Calculated properties

| Compound | Theory | Remark | Result |
|---|---|---|---|
| Pb<sub>2</sub>O<sub>3</sub>(10-1) (P2<sub>1</sub>/c) on LaInO<sub>3</sub>(100) (Pnma) | r2SCAN+rVV10 | - | work of separation 1.86 J/m²; shortest distance across 2.15 Å; interface dipole 0.203 eV |
| FeAl<sub>3</sub>Si<sub>2</sub>(100) (Pbcn) on ThCu<sub>2</sub>P<sub>2</sub>(10-11) (P-3m1) | r2SCAN+rVV10 | this method failed a lab check: work of separation | work of separation 1.46 J/m² |
| BaZrO<sub>3</sub>(110) (Pm-3m) on Ga<sub>7</sub>Te<sub>10</sub>(01-12) (R32) | r2SCAN+rVV10 | - | work of separation 0.715 J/m²; shortest distance across 1.87 Å; interface dipole -1.49 eV |
| Fm-3m Ni(111) on P-3m1 Ta2C(0001) | r2SCAN+rVV10 | - | work of separation 5.68 J/m²; shortest distance across 2.43 Å; contact potential 0.128 eV |
| YSi<sub>2</sub>(001) (I4<sub>1</sub>/amd) on Cu(100) (Fm-3m) | r2SCAN+rVV10 | - | work of separation 2.70 J/m²; shortest distance across 2.22 Å; contact potential -0.05 eV |
| Si<sub>2</sub>CN<sub>4</sub>(100) (Aea2) on GeAsSe(001) (Pnna) | r2SCAN+rVV10 | - | work of separation 0.28 J/m²; shortest distance across 1.87 Å; interface dipole 0.36 eV |
| CaMg<sub>2</sub>As<sub>2</sub>(10-11) (P-3m1) on Mg<sub>2</sub>NF(001) (I4<sub>1</sub>/amd) | r2SCAN+rVV10 | - | work of separation 1.15 J/m²; shortest distance across 2.12 Å; interface dipole 0.38 eV |
| BeTe(110) (F-43m) on InS(010) (Pnnm) | r2SCAN+rVV10 | - | work of separation 0.92 J/m²; shortest distance across 2.02 Å; interface dipole -0.98 eV |
| Cmcm BaPdS2(110) on I-42d CuInS2(101) | r2SCAN+rVV10 | - | work of separation 0.658 J/m²; shortest distance across 2.63 Å; interface dipole -2.22 eV |
| GaP(110) (F-43m) on ZnS(110) (F-43m) | r2SCAN+rVV10 | - | work of separation 1.67 J/m²; shortest distance across 2.32 Å; interface dipole 0.04 eV |
| TiAl<sub>3</sub>(101) (I4/mmm) on BaAg<sub>2</sub>(011) (Imma) | r2SCAN+rVV10 | - | work of separation 1.77 J/m²; shortest distance across 2.54 Å; contact potential 2.20 eV |
| P63/mmc Nb2AlC(0001) on Pm-3m SrMnO3(111) | r2SCAN+rVV10 | this method failed a lab check: work of separation | work of separation 3.93 J/m² |
| Pnma MoGe2(100) on P63mc CdS(10-10) | r2SCAN+rVV10 | this method failed a lab check: work of separation | work of separation 1.28 J/m² |
| SrBi<sub>2</sub>O<sub>4</sub>(100) (C2/m) on Cu<sub>2</sub>O(110) (Pn-3m) | r2SCAN+rVV10 | - | work of separation 0.948 J/m²; shortest distance across 1.89 Å; interface dipole -1.66 eV |
| I4/mmm In(110) on P-6m2 InSe(0001) | r2SCAN+rVV10 | this method failed a lab check: work of separation | work of separation 0.31 J/m² |
| RbI(110) (Fm-3m) on CuInSe<sub>2</sub>(101) (I-42d) | r2SCAN+rVV10 | - | work of separation 0.437 J/m²; shortest distance across 2.91 Å; interface dipole -1.55 eV |